{"compound": "La7PCl12", "space_group": "R-3, #148", "method": "r2SCAN+rVV10", "m*_DOS (electrons) [m₀]": 4.5, "effective density of states in the conduction band at room temperature [per cm³]": 2.4e+20, "E_CB2 − E_CB1 [eV]": 0.34, "m_h [m₀]": 0.85, "effective hole mass for density of states calculations [m₀]": 2.2, "valence-band effective DOS at room temperature [per cm³]": 7.9e+19}
{"compound": "K2GeSe2S", "space_group": "C2/m, #12", "method": "r2SCAN+rVV10", "m*_DOS (electrons) [m₀]": 1.0, "effective density of states in the conduction band at room temperature [per cm³]": 2.7e+19, "E_CB2 − E_CB1 [eV]": 0.75, "m_h [m₀]": 2.2, "effective hole mass for density of states calculations [m₀]": 4.6, "valence-band effective DOS at room temperature [per cm³]": 2.5e+20}
{"compound": "Dy6IrO12", "space_group": "R-3, #148", "method": "r2SCAN", "m*_DOS (electrons) [m₀]": 13, "effective density of states in the conduction band at room temperature [per cm³]": 1.1e+21, "separation between the lowest conduction band and the next one of the same spin [eV]": 0.01, "m_h [m₀]": 4.6, "effective hole mass for density of states calculations [m₀]": 4.8, "valence-band effective DOS at room temperature [per cm³]": 2.6e+20}
{"compound": "C11H7BF9N3", "space_group": "P21", "method": "r2SCAN+rVV10", "m*_DOS (electrons) [m₀]": 9.9, "effective density of states in the conduction band at room temperature [per cm³]": 7.8e+20, "E_CB2 − E_CB1 [eV]": 0.00, "effective hole mass for density of states calculations [m₀]": 22, "valence-band effective DOS at room temperature [per cm³]": 2.6e+21, "energy offset between the first and second valence bands [eV]": 0.00}
{"compound": "SnTeO4", "space_group": "Pnc2, #30", "method": "r2SCAN", "m*_DOS (electrons) [m₀]": 0.41, "effective density of states in the conduction band at room temperature [per cm³]": 6.6e+18, "E_CB2 − E_CB1 [eV]": 1.07, "m_h [m₀]": 1.4, "effective hole mass for density of states calculations [m₀]": 1.9, "valence-band effective DOS at room temperature [per cm³]": 6.5e+19}
{"compound": "C13H9N3O4Se", "space_group": "P-1, #2", "method": "r2SCAN+rVV10", "m*_DOS (electrons) [m₀]": 10, "effective density of states in the conduction band at room temperature [per cm³]": 8.4e+20, "E_CB2 − E_CB1 [eV]": 0.02, "m_h [m₀]": 10, "effective hole mass for density of states calculations [m₀]": 8.3, "valence-band effective DOS at room temperature [per cm³]": 6e+20}
{"compound": "BiGa(SeO3)3", "space_group": "P212121", "method": "r2SCAN", "m*_DOS (electrons) [m₀]": 5.6, "effective density of states in the conduction band at room temperature [per cm³]": 3.3e+20, "E_CB2 − E_CB1 [eV]": 0.00, "m_h [m₀]": 6.7, "effective hole mass for density of states calculations [m₀]": 6.6, "valence-band effective DOS at room temperature [per cm³]": 4.3e+20}
{"compound": "α-EuB2O4", "method": "r2SCAN", "m*_DOS (electrons) [m₀]": 0.32, "effective density of states in the conduction band at room temperature [per cm³]": 4.5e+18, "separation between the lowest conduction band and the next one of the same spin [eV]": 0.73, "absolute energy difference between the majority- and minority-spin conduction band edges [eV]": 0.21, "effective hole mass for density of states calculations [m₀]": 37, "valence-band effective DOS at room temperature [per cm³]": 5.6e+21}